When Ba4Ti8As8O3 in P4/mmm is calculated with r²SCAN, the unit cell volume (Z = 1) is 482.5 Å³ and the volume per atom is 20.98 Å³.